Calculated properties

formula  symmetry  method  result
Ba₂Cd₂Au₄ZnHg  C222  DFT-HSE06  conventional cell volume 514.5 Å³; number of formula units Z 2
CaReO3  Pnma  DFT-r2SCAN  cell volume V (Z = 4) 234.0 Å³
MgZnO₂  R3m  PBE+D3(BJ)  cell volume (hexagonal axes) 145.9 Å³; number of formula units Z 3; volume per atom 12.16 Å³
BaAu2  P6/mmm  PBE+D3  cell volume V 84.92 Å³; number of atoms in the cell 3